With DFT-r2SCAN, we obtain for In₂CuAgS₄ (P1) a mean atomic volume of 22.8 Å3/atom.
Calculations on MnAsO₄ (Cmmm) with r2SCAN+U yield a TN of 76 K, a mean-field estimate of the ordering temperature of 219 K and a Curie–Weiss temperature of -258 K.
Calculations on Hf₂MgC (P6₃/mmc) with DFT-r2SCAN yield an electronic density of states at the Fermi level N(EF) of 0.53 per eV per atom.
Calculations on electrons in SiTe (Cmc21) with HSE06 + SOC yield a S at carrier concentration 1e+18 cm⁻³ and T = 900 K of -483 μV/K, a S at carrier concentration 1e+19 cm⁻³ and T = 900 K of -362 μV/K, a S at carrier concentration 1e+20 cm⁻³ and T = 900 K of -178 μV/K and a S at carrier concentration 1e+21 cm⁻³ and T = 900 K of -85 μV/K.